Simulation summary

Nb3Zn3N (Fd-3m, No. 227) | DFT (r2SCAN) | optical reflectivity R at 450 nm 45 % | optical reflectivity R at 550 nm 50 % | optical reflectivity R at 633 nm 52 % | optical reflectivity R at 650 nm 53 %
CuAlSi (F-43m, No. 216) | DFT (r2SCAN) | optical reflectivity R at 450 nm 65 % | optical reflectivity R at 550 nm 47 % | optical reflectivity R at 633 nm 48 % | optical reflectivity R at 650 nm 47 %
Sc2MnFe3 (P63/mmc, No. 194) | DFT (r2SCAN) | optical reflectivity R at 450 nm 54 % | optical reflectivity R at 550 nm 54 % | optical reflectivity R at 633 nm 56 % | optical reflectivity R at 650 nm 57 %
NbPd6Cu5 (Cmmm, No. 65) | DFT (r2SCAN) | optical reflectivity R at 450 nm 64 % | optical reflectivity R at 550 nm 66 % | optical reflectivity R at 633 nm 64 % | optical reflectivity R at 650 nm 64 %
La2Ag (I4/mcm) | DFT (r2SCAN) | optical reflectivity R at 450 nm 62 % | optical reflectivity R at 550 nm 71 % | optical reflectivity R at 633 nm 70 % | optical reflectivity R at 650 nm 71 %
BaAu4Bi4 (P42/nmc, No. 137) | r²SCAN+rVV10 | optical reflectivity R at 450 nm 62 % | optical reflectivity R at 550 nm 61 % | optical reflectivity R at 633 nm 61 % | optical reflectivity R at 650 nm 61 %
La2Mo2C3 (C2/m, No. 12) | DFT (r2SCAN) | optical reflectivity R at 450 nm 41 % | optical reflectivity R at 550 nm 45 % | optical reflectivity R at 633 nm 50 % | optical reflectivity R at 650 nm 51 %
LaPd2In2 (I4/mmm, No. 139) | DFT (r2SCAN) | optical reflectivity R at 450 nm 44 % | optical reflectivity R at 550 nm 50 % | optical reflectivity R at 633 nm 62 % | optical reflectivity R at 650 nm 63 %
SrRh2Zn9 (I41/amd) | DFT (r2SCAN) | optical reflectivity R at 450 nm 60 % | optical reflectivity R at 550 nm 60 % | optical reflectivity R at 633 nm 62 % | optical reflectivity R at 650 nm 63 %
LaScPd6 (P4/mmm, No. 123) | DFT (r2SCAN) | optical reflectivity R at 450 nm 58 % | optical reflectivity R at 550 nm 54 % | optical reflectivity R at 633 nm 50 % | optical reflectivity R at 650 nm 49 %
Pt6TlSn (P4/mmm, No. 123) | DFT (r2SCAN) | optical reflectivity R at 450 nm 59 % | optical reflectivity R at 550 nm 68 % | optical reflectivity R at 633 nm 65 % | optical reflectivity R at 650 nm 65 %
Ba2IrPtAl4 (Amm2, No. 38) | DFT (r2SCAN) | optical reflectivity R at 450 nm 35 % | optical reflectivity R at 550 nm 46 % | optical reflectivity R at 633 nm 51 % | optical reflectivity R at 650 nm 52 %
LaPd3Zn2 (P6/mmm, No. 191) | DFT (r2SCAN) | optical reflectivity R at 450 nm 58 % | optical reflectivity R at 550 nm 55 % | optical reflectivity R at 633 nm 58 % | optical reflectivity R at 650 nm 59 %
chalcopyrite TlCuS2 (I-42d) | DFT (r2SCAN) | optical reflectivity R at 450 nm 22 % | optical reflectivity R at 550 nm 30 % | optical reflectivity R at 633 nm 34 % | optical reflectivity R at 650 nm 34 %
Hf2VAl3 (P63/mmc, No. 194) | DFT (r2SCAN) | optical reflectivity R at 450 nm 52 % | optical reflectivity R at 550 nm 54 % | optical reflectivity R at 633 nm 55 % | optical reflectivity R at 650 nm 56 %
A15 W3Si | DFT (r2SCAN) | optical reflectivity R at 450 nm 58 % | optical reflectivity R at 550 nm 56 % | optical reflectivity R at 633 nm 52 % | optical reflectivity R at 650 nm 51 %
CaPd3Sb2 (C2/m, No. 12) | DFT (r2SCAN) | optical reflectivity R at 450 nm 38 % | optical reflectivity R at 550 nm 44 % | optical reflectivity R at 633 nm 53 % | optical reflectivity R at 650 nm 55 %
AgAuGa (P-6m2) | DFT (r2SCAN) | optical reflectivity R at 450 nm 71 % | optical reflectivity R at 550 nm 73 % | optical reflectivity R at 633 nm 73 % | optical reflectivity R at 650 nm 73 %
Ru5Pt (P-62m) | DFT (r2SCAN) | optical reflectivity R at 450 nm 71 % | optical reflectivity R at 550 nm 71 % | optical reflectivity R at 633 nm 72 % | optical reflectivity R at 650 nm 72 %
Cu2OSe (Cmcm, No. 63) | DFT (r2SCAN) | optical reflectivity R at 450 nm 44 % | optical reflectivity R at 550 nm 53 % | optical reflectivity R at 633 nm 51 % | optical reflectivity R at 650 nm 51 %
Rh2TaSn (I4/mmm, No. 139) | DFT (r2SCAN) | optical reflectivity R at 450 nm 51 % | optical reflectivity R at 550 nm 49 % | optical reflectivity R at 633 nm 49 % | optical reflectivity R at 650 nm 48 %
Zr5Au3B (P63/mcm, No. 193) | DFT (r2SCAN) | optical reflectivity R at 450 nm 51 % | optical reflectivity R at 550 nm 57 % | optical reflectivity R at 633 nm 64 % | optical reflectivity R at 650 nm 64 %
NiBi3 (Im-3, No. 204) | r²SCAN+rVV10 | optical reflectivity R at 450 nm 57 % | optical reflectivity R at 550 nm 62 % | optical reflectivity R at 633 nm 63 % | optical reflectivity R at 650 nm 64 %
W2Fe3Co (P63/mmc, No. 194) | DFT (r2SCAN) | optical reflectivity R at 450 nm 57 % | optical reflectivity R at 550 nm 59 % | optical reflectivity R at 633 nm 60 % | optical reflectivity R at 650 nm 59 %